DFT results

PBEsol+D3(BJ) gives Ga<sub>2</sub>Se<sub>5</sub> [I4/m] (remark: doubtful) a hole effective mass (harmonic mean over directions) of 0.693 mₑ.